Simulation summary

Compound	Symmetry	Functional	Remark	Volume of the conventional unit cell (hexagonal axes, 21 atoms) [Å³]
rhombohedral Fe4CoGa2	R-3m, no. 166	r2SCAN	doubtful	254.4